Task: estimate the r2SCAN+rVV10 with HSE06 band edges result for the 2D heterostructure PtSe2/arsenene (remark: this method failed a lab check: barrier for holes).
Answer: VBO (arsenene − PtSe2) 0.043 eV

Q: What does r2SCAN+U give for a neutral Ca vacancy in CaFe3Ti4O12 (calcium iron titanium oxide) in Im-3 (Ca-rich conditions)?
A: The energy of formation is 5.85 eV.

Task: estimate the r2SCAN+rVV10 result for In2BiSb (indium bismuth antimonide) in I-42d.
Answer: Wulff shape elongation 1.01, degree of flatness of the equilibrium particle shape 1, ⟨γ⟩_Wulff 0.50 J/m², formation energy E_f of 5 nm NPs 0.026 eV per atom and ECS sphericity 0.94

Q: What does r2SCAN meta-GGA give for BaRh2P4 (barium rhodium phosphide) in I4/mmm?
A: The calculated band gap Eg is 0.00 eV.

Q: What does r2SCAN meta-GGA give for LaMg10Ag2 in Fmmm?
A: The avg. Bader vol. (La) is 29.3 Å^3, the avg. Bader vol. (Mg) is 14.8 Å^3 and the avg. Bader vol. (Ag) is 42.2 Å^3.

Task: estimate the r2SCAN meta-GGA result for Cd3BeSe4 (cadmium beryllium selenide) in P-43m.
Answer: powder SHG coefficient 16.0 pm/V, maximum second-order NLO coefficient d for co-polarized fundamental and SH waves 21.9 pm/V, index of refraction 2.512 and Miller's rule coefficient Δ 0.107 pm/V

Task: estimate the r2SCAN meta-GGA result for Ta3Ru5 in Cmmm.
Answer: unscreened Drude plasma energy 4.48 eV, minimum unscreened ħω_p over polarizations 3.91 eV, lowest plasmon energy 11.32 eV, solar energy absorption of an opaque layer 41 %, VLT (10 nm film) 13 % and spectral extent of optical hyperbolicity 0.00 eV

Task: estimate the r2SCAN+U result for CuFeF6 (copper iron fluoride) in R-3.
Answer: percent a-axis strain at 1% volumetric strain 0.52 and relative change in cell parameter c (%) for a relative volume change of 1% -0.04

Q: What does r2SCAN+rVV10 give for the (001) surface of Ti2Rh3 in I4/mmm (22.4 Å film)?
A: The electronic DOS in a window of about ±0.2 eV centered on the Fermi energy is 0.673 states/eV per atom.

Q: What does r2SCAN+rVV10 give for orthorhombic BeSiN2(010) grown on orthorhombic BaSi2O5(100)?
A: The work per unit area to separate the interface into two free surfaces is 1.04 J/m², the closest atomic contact across the interface is 1.69 angstrom and the interface dipole potential step ΔV is 4.07 eV.

Task: estimate the PBE+D3 result for alpha-titanium carbosilicide.
Answer: formation energy from the elements -0.90 eV per atom

Q: What does r2SCAN+U+rVV10 shifted to the HSE06 gap give for NaAgVBr6 in C2?
A: The calculated onset–gap separation (E_onset − E_gap) is 0.26 eV, the lowest photon energy with direct absorption coefficient α_dir ≥ 10 μm⁻¹ is 1.58 eV, the direct absorption coefficient at 589 nm is 14 per μm and the photovoltaic efficiency limit of a 0.5 μm film from direct optical transitions is 22.1 %.

Q: What does HSE06+D3 give for NaLiIn2Te4 in I-4?
A: The mean atomic volume is 33.5 Å³ per atom.

Task: estimate the r2SCAN meta-GGA result for the (0 1 1) surface plane of CuGaSeS in I212121.
Answer: surface energy γ 0.50 J/m²

Q: What does r2SCAN+rVV10 give for Be2Si2P3As in P1 (P1-type order, 58% pairs of dissimilar atoms)?
A: The calculated band gap Eg is 0.68 eV.

Task: estimate the HSE06 + spin-orbit coupling result for electrons in Rb2LiVO4 in Cmc21 (remark: The electrons are so heavy that they may hop rather than move in bands, which the calculation assumes).
Answer: thermoelectric power (TEP) at 600 K with doping of 1e+18 per cubic centimetre -804 μV K⁻¹, thermoelectric power (TEP) at 600 K with doping of 1e+19 per cubic centimetre -606 μV K⁻¹, thermoelectric power (TEP) at 600 K with doping of 1e+20 per cubic centimetre -408 μV K⁻¹ and thermoelectric power (TEP) at 600 K with doping of 1e+21 per cubic centimetre -210 μV K⁻¹

Task: estimate the PBEsol+DMFT at 600 K with a fixed double counting result for LiFe3Ni3P4 in P-6m2 (double counting: fixed, kelvin: 600).
Answer: magnetic-ion PDOS normalized to the total DOS at the poorer DMFT gap edge (0 when the gap is absent or determined by a wide band) 0.00 %

Q: What does r2SCAN+rVV10 give for BaLa2Se4 (barium lanthanum selenide) in Cmcm (at 600 kelvin)?
A: The cubic anharmonicity of the forces at classical thermal amplitudes as a percentage of the harmonic term is 29, the percentage share of four-phonon interactions in the scattering of heat-conducting phonons is 30 and the wave-like tunneling share of κL in percent is 30.

Task: estimate the r2SCAN meta-GGA result for Y3MgPd2CuAl2 in Amm2.
Answer: C_abs/V of a small sphere in water (400–700 nm) 19 μm²/μm³ and C_abs/V of a small sphere in water (700–1350 nm) 6.4 μm²/μm³

Q: What does r2SCAN meta-GGA give for BaNbO3 (barium niobium oxide) in P63/mmc?
A: The ab-plane hole mass is 3.7 m_e and the c-axis hole mass mh,c is 0.29 m_e.

Task: estimate the r2SCAN meta-GGA result for MgCdSe2 in P-4m2 (+1.5% biaxial strain in the (100) plane, other dimensions held).
Answer: static relative permittivity 8.5

Q: What does r2SCAN+rVV10 give for VTeSe in P3m1?
A: The exfoliation energy per unit area is 23.6 meV Å⁻² and the exfoliation energy per unit area without the van der Waals term is 6.39 meV Å⁻².

Task: estimate the r2SCAN meta-GGA result for a neutral Y vacancy in YZn12 intermetallic in I4/mmm (Y-rich conditions).
Answer: defect formation energy without geometry optimisation 3.93 eV

Task: estimate the PET-OMat-S (machine-learned potential) result for InAlGaP2Sb in Cm.
Answer: bulk elastic modulus 56 GPa